First-principles data

Crystal	Symmetry	System	Method	Result
Ba₄SiP₄	No. 218	-	r²SCAN+SOC	valence spin splitting 0.00 meV; conduction spin splitting 0.00 meV
In₄CdSb₄S	No. 160	-	r²SCAN+rVV10	mean Bader basin volume (Cd) 25.1 Å³; mean Bader basin volume (In) 26.6 Å³; mean Bader basin volume (Sb) 40.9 Å³; mean Bader basin volume (S) 33.5 Å³
Al₃Au₄MgCa₂	No. 115	-	DFT-r2SCAN	mean Bader charge (Ca) 1.45 e; mean Bader charge (Mg) 1.53 e; mean Bader charge (Au) -2.27 e; mean Bader charge (Al) 1.55 e
Hf₂O	No. 58	(0 1 1) surface plane	DFT-r2SCAN	work function 3.72 eV
hexagonal elpasolite Cs2NaAlF6	R-3m	(01-12) surface, ending in Cs over F	DFT-r2SCAN	outer atoms move out from slab middle (Cs) -0.25 Å
V₂TaTe₆	No. 12	-	r²SCAN+rVV10	elastic constant (C44) 28.5 GPa; elastic constant (C55) 10.5 GPa; elastic constant (C66) 9.6 GPa; elastic constant (C15) -0.7 GPa; elastic constant (C25) 0.9 GPa; elastic constant (C35) 8.2 GPa
RhB	P63/mmc	-	DFT-r2SCAN	permittivity at 633 nm (ε1) 9.2; permittivity at 633 nm (ε2) 12
CrGaO₃	No. 15	-	DFT-r2SCAN	bulk modulus 193 GPa